First-principles data

According to PBEsol, Pb2Zn2SeTe3 (space group P-4m2) (remark: without LO-TO splitting) has a highest optical phonon frequency at Γ of 184 cm-1.
According to PET-OMat-S (machine-learned potential), Ca3La2 (space group R-3m) (P = 4 GPa) (remark: without LO-TO splitting) has a highest optical phonon frequency at Γ of 185 cm-1.
According to PBEsol, Pb4Cd2S3Se3 (space group C2/m) (remark: without LO-TO splitting) has a highest optical phonon frequency at Γ of 212 cm-1.
At the LDA level, SiBiTe3 (space group P-31m) (remark: without LO-TO splitting) shows a highest optical phonon frequency at Γ of 498 cm-1.